Calculated properties

Q: What does PBEsol give for Ni2PdSn (space group P4/mmm)?
A: The mean linear thermal expansion coefficient at 300 K is 12.02 10⁻⁶/K, the mean Grüneisen parameter at 300 K is 2.266, the heat capacity at constant pressure at 300 K is 98.36 J/(mol K) and the entropy at 298.15 K is 135.72 J/(mol K).